Calculated properties

Within DFT (r2SCAN), In1 Pd1 Sm1 [#189] is found to have a worst-axis resistivity scaling figure of merit ρ$_0$ × λ of 25.1 ×10⁻¹⁶ Ω m². Au3 Ge4 Pt1 Sr2 [#115] was studied in DFT (r2SCAN), where its worst-axis resistivity scaling figure of merit ρ$_0$ × λ equals 32.7 ×10⁻¹⁶ Ω m². Cr1 Ru1 Ti2 [#123] was studied in DFT (r2SCAN), where its worst-axis resistivity scaling figure of merit ρ$_0$ × λ equals 9.84 ×10⁻¹⁶ Ω m² and its spin polarisation of the current equals -30 %. Within DFT (r2SCAN), In8 La3 Ni3 [#12] is found to have a worst-axis resistivity scaling figure of merit ρ$_0$ × λ of 44.9 ×10⁻¹⁶ Ω m². Fe1 Ge1 Sc1 [#62] was studied in DFT (r2SCAN), where its worst-axis resistivity scaling figure of merit ρ$_0$ × λ equals 27.2 ×10⁻¹⁶ Ω m². Ag1 Bi2 Ca1 [#129] was studied in r²SCAN+rVV10, where its worst-axis resistivity scaling figure of merit ρ$_0$ × λ equals 21.8 ×10⁻¹⁶ Ω m². Within DFT (r2SCAN), Al1 Pd4 Y5 [#123] is found to have a worst-axis resistivity scaling figure of merit ρ$_0$ × λ of 22.0 ×10⁻¹⁶ Ω m². ordered Hf$_2$Se$_{2.5}$S$_{0.5}$ [#12] was studied in DFT (r2SCAN), where its worst-axis resistivity scaling figure of merit ρ$_0$ × λ equals 288 ×10⁻¹⁶ Ω m². Within DFT (r2SCAN), V3CrFe2 [Cmmm] is found to have a worst-axis resistivity scaling figure of merit ρ$_0$ × λ of 13.3 ×10⁻¹⁶ Ω m² and a spin polarisation of the current of 17 %. Within DFT (r2SCAN), Ga4 La3 Zn4 [#71] is found to have a worst-axis resistivity scaling figure of merit ρ$_0$ × λ of 44.4 ×10⁻¹⁶ Ω m². Pt8 Si1 [#139] was studied in DFT (r2SCAN), where its worst-axis resistivity scaling figure of merit ρ$_0$ × λ equals 7.51 ×10⁻¹⁶ Ω m². Ag3 Au5 [#25] was studied in DFT (r2SCAN), where its worst-axis resistivity scaling figure of merit ρ$_0$ × λ equals 11.5 ×10⁻¹⁶ Ω m². Within DFT (r2SCAN), P2 Rh1 Zr6 [#189] is found to have a worst-axis resistivity scaling figure of merit ρ$_0$ × λ of 21.1 ×10⁻¹⁶ Ω m². SrLa2In9 [P4/mmm] was studied in DFT (r2SCAN), where its worst-axis resistivity scaling figure of merit ρ$_0$ × λ equals 14.4 ×10⁻¹⁶ Ω m². Cu9 Se8 [#160] was studied in DFT (r2SCAN), where its worst-axis resistivity scaling figure of merit ρ$_0$ × λ equals 20.1 ×10⁻¹⁶ Ω m². Within DFT (r2SCAN), Ru3 Sc1 Sn2 [#164] is found to have a worst-axis resistivity scaling figure of merit ρ$_0$ × λ of 52.7 ×10⁻¹⁶ Ω m².